{"formula": "ZrHf2S2Se4", "sg": "C2", "xc": "rVV10", "volume of the conventional unit cell (Z = 2) [Å³]": 449.8}
{"formula": "PbLaN", "sg": "P4/nmm", "xc": "optB88-vdW", "volume of the conventional unit cell (6 atoms) [Å³]": 157.6}
{"formula": "Ag2ZnSiS4", "sg": "Pc", "xc": "HSE06", "volume of the conventional unit cell (Z = 2) [Å³]": 338.5}
{"formula": "ScTiSi", "sg": "P4/nmm", "xc": "PBEsol", "volume of the conventional unit cell (Z = 2) [Å³]": 105.6, "volume per atom [Å³]": 17.60}
{"formula": "Mg4IrNiIn2", "sg": "P-6m2", "xc": "r²SCAN+rVV10", "volume of the conventional unit cell (Z = 1) [Å³]": 149.7}
{"formula": "CeRu2Si2", "sg": "I4/mmm", "xc": "r²SCAN+D3", "volume of the conventional unit cell [Å³]": 168.7, "number of formula units Z": 2}
{"formula": "Li5PdSb2", "sg": "Pn-3m", "xc": "r2SCAN", "volume of the conventional unit cell [Å³]": 266.7, "number of formula units Z": 2}
{"formula": "NiAl", "sg": "P213", "xc": "r2SCAN", "volume of the conventional unit cell [Å³]": 95.78, "number of formula units Z": 4}
{"formula": "Nb2GaC MAX phase", "xc": "PET-OMat-S (machine-learned potential)", "volume of the conventional unit cell (Z = 2) [Å³]": 118.2}
{"formula": "ordered Mg0.5Cd0.5", "sg": "Fd-3m", "xc": "PBEsol", "volume of the conventional unit cell (16 atoms) [Å³]": 333.1}
{"formula": "Y2Fe7B3", "sg": "P6/mmm", "xc": "r2SCAN", "volume of the conventional unit cell [Å³]": 301.2, "number of formula units Z": 2, "volume per atom [Å³]": 12.55}
{"formula": "AlB4Sb3As2", "sg": "R3m", "xc": "PET-OMat-S (machine-learned potential)", "volume of the conventional unit cell (hexagonal axes, Z = 3) [Å³]": 550.1}
{"formula": "Li2B4O7", "sg": "I41cd", "xc": "r2SCAN", "volume of the conventional unit cell (104 atoms) [Å³]": 933.9}
{"formula": "SrScCuSSe2", "sg": "Cmcm", "xc": "PET-MAD-S 1.6 (machine-learned potential)", "volume of the conventional unit cell [Å³]": 520.9, "number of formula units Z": 4}
{"formula": "TiZr3", "sg": "Pmm2", "xc": "r2SCAN", "volume of the conventional unit cell [Å³]": 87.96, "number of formula units Z": 1, "volume per atom [Å³]": 21.99}
{"formula": "ZrPt2Cu", "sg": "I4/mmm", "xc": "PBEsol", "volume of the conventional unit cell (8 atoms) [Å³]": 123.0}
{"formula": "NbP", "sg": "P63/mmc", "xc": "r2SCAN", "volume of the conventional unit cell (4 atoms) [Å³]": 65.43}
{"formula": "MgCd2SeTe2", "sg": "P3m1", "xc": "MACE-MPA-0 (machine-learned potential)", "volume of the conventional unit cell [Å³]": 201.9, "number of atoms in the cell": 6, "volume per atom [Å³]": 33.65}
{"formula": "WGe2SiO8", "sg": "Cmm2", "xc": "LDA", "volume of the conventional unit cell [Å³]": 225.4, "number of atoms in the cell": 24, "volume per atom [Å³]": 9.393}
{"formula": "In3BiTe2", "sg": "I4/mmm", "xc": "PBEsol", "volume of the conventional unit cell (Z = 2) [Å³]": 350.0}
{"formula": "Sr6Bi3IBr2", "sg": "C2/m", "xc": "optB88-vdW", "volume of the conventional unit cell [Å³]": 951.9, "number of atoms in the cell": 24, "volume per atom [Å³]": 39.66}
{"formula": "CoPd", "sg": "P-6m2", "xc": "r2SCAN", "volume of the conventional unit cell [Å³]": 26.22, "number of atoms in the cell": 2}
{"formula": "C11b Ti2Pd", "xc": "PBEsol", "volume of the conventional unit cell (Z = 2) [Å³]": 93.29}
{"formula": "HfPbSe3Te", "sg": "P3m1", "xc": "rVV10", "volume of the conventional unit cell [Å³]": 172.4, "number of formula units Z": 1}